DFT results

trigonal SrMnSO6 in P312 by r2SCAN => volume of the unit cell (9 atoms) 105.1 Å³
rhombohedral KNaBi2Te4 in R-3m by r2SCAN+rVV10 => cell volume (hexagonal axes, 24 atoms) 823.0 Å³
orthorhombic CoB4 in Pnnm by r2SCAN => volume of the unit cell (10 atoms) 72.40 Å³, volume per atom 7.240 Å³
ZrS2 in P-3m1 by vdW-DF-cx => unit cell volume (3 atoms) 65.80 Å³
trigonal Ta4NbMoC3 in P3m1 by PBEsol => cell volume 120.7 Å³, number of atoms in the cell 9
tetragonal Li2BeSiS4 in P-42c by HSE06 => unit cell volume 279.7 Å³, number of atoms in the cell 16
triclinic SbAsSe4 in P1 by r2SCAN+rVV10 => unit-cell volume 156.8 Å³, number of atoms in the cell 6
Sc3PbC in Pm-3m by PBEsol => cell volume (5 atoms) 91.37 Å³
orthorhombic Ca4Fe5VO14 in Pma2 by r2SCAN => unit cell volume 664.3 Å³, number of atoms in the cell 48
tetragonal Y5Pd4In in P4/mmm by r2SCAN => conventional cell volume 224.3 Å³, number of formula units Z 1, volume per atom 22.43 Å³
MnTaW6Se16 in Amm2 by r2SCAN+rVV10 => volume of the conventional unit cell (48 atoms) 996.0 Å³
Ba3ScTe5 in P63/mcm by r2SCAN+rVV10 => unit-cell volume 617.0 Å³, number of atoms in the cell 18